Ho₃Ag₄Sn₄ (Immm) / r²SCAN / lightness in the CIE L*a*b* color space 75 / CIE a* 1 / CIELAB b* -2 / C*_ab 2
Pr2(I2O6)(IO3)4 (P21/c) / r²SCAN (remark: 4f levels left out) / hull distance 0.0 meV per atom / crystal density 5.41 g cm⁻³ / energy of formation including the spin-orbit interaction -1.032 eV/atom [lab value: Pr(IO3)3 (phase not stated): density 5.39 g/cm³ (calculated X-ray density), formation enthalpy -333.8 kcal/mol (298 K)]
CrAuAl₂ (P4/mmm) / r²SCAN / total magnetic moment per atom 0.00 Bohr magnetons per atom
C₁₆H₁₇NO₃S₂ (P1̄) / HSE06 / calculated minimum direct band gap 3.13 eV / calculated band gap with SOC 3.13 eV
TaNbAuC (R3m) / r²SCAN / ε_2^inter(0.5 eV) 16 / ε_2^inter(0.75 eV) 26 / ε_2^inter(1 eV) 25 / ε_2^inter(1.25 eV) 30 / ε_2^inter(1.5 eV) 32 / ε_2^inter(2 eV) 19
FeUO₄ (Pbcn) / r²SCAN / modulus of elasticity in shear 65 GPa / E 173 GPa
Na₂PtC₂ (P3̄m1), n-type carriers / r²SCAN with spin–orbit coupling (remark: The undoped crystal's own electrons and holes change the coefficient by 10 μV/K or more up to 10¹⁸ per cm³ at 300 K, up to 10¹⁹ at 600 K and up to 10²⁰ at 900 K, and the second set's often at heavier doping and lower temperature too. Those values hang on the gap, and on giving electrons and holes the same relaxation time. r2SCAN usually makes a gap too narrow. HSE06 gives these bands a gap of 0.62 eV) / thermopower S with 1e+18 carriers/cm³ at 600 K -74 uV/K / thermopower S with 1e+19 carriers/cm³ at 600 K -122 uV/K / thermopower S with 1e+20 carriers/cm³ at 600 K -115 uV/K
MnMoS4 (Cmm2) / r²SCAN+rVV10 (remark: elastically unstable) / crystal density 4.36 g cm⁻³
BaEuHgTe₃ (Cmcm) / r²SCAN+rVV10 / Ba 5d contribution to N(E_F) in states per eV per Ba atom 0.008 / Eu 5d contribution to N(E_F) in states per eV per Eu atom 0.004 / Eu 4f contribution to N(E_F) in states per eV per Eu atom 0.74 / Hg 5d contribution to N(E_F) in states per eV per Hg atom 0.00 / Te 5s contribution to N(E_F) in states per eV per Te atom 0.001 / Te 5p contribution to N(E_F) in states per eV per Te atom 0.010
Mg3Au4 (I4/mmm) / r²SCAN / lightness in the CIE L*a*b* color space 92 / CIE a* 1 / CIELAB b* 0.00 / C*_ab 1
CsZnPuCl₆ (P312) / r²SCAN+rVV10 / electron DOS effective mass 12 m_0 / conduction band effective density of states N_c at room temperature 1e+21 per cm³ / CB1–CB2 separation within the CBM spin channel 0.01 eV / energy separation to the opposite-spin conduction band minimum 1.55 eV / hole density-of-states effective mass 23 m_0 / effective DOS N_v (T = 300 K) 2.7e+21 per cm³
Cu₂GeS₃ (Imm2), Ge on the Cu site (Ge_Cu), at the defect's most favorable μ limit / r²SCAN with HSE06 band edges (remark: further charges may be stable) / formation energy at the VBM for charge state +1 1.27 eV
VCr₃Mn₄ (Pmmm) / r²SCAN with spin–orbit coupling / magnetic anisotropy ΔE 0.0006 meV per magnetic atom / spin magnetization 0.28 T
Ba₃(BO₃)P (P6₃/mmc) / r²SCAN / specific heat at constant volume at 298 K 0.316 kJ/(kg K)
Fe3Ir2Pt (P4/mmm) / r²SCAN / formation energy -0.26 eV/atom
NiPd3Sb2 (Cmc21) / r²SCAN / ε_2^inter(0.5 eV) 57 / ε_2^inter(0.75 eV) 48 / ε_2^inter(1 eV) 47 / ε_2^inter(1.25 eV) 42 / ε_2^inter(1.5 eV) 31 / ε_2^inter(2 eV) 20